Calculated properties

| compound | space group | method | ionisation energy of a hydrogen-like donor [meV] | donor Bohr radius [Å] | static dielectric constant for point-charge screening |
|---|---|---|---|---|---|
| GaSbO4 | P2/c, #13 | r2SCAN | 24.71 | 23.4 | 12.4 |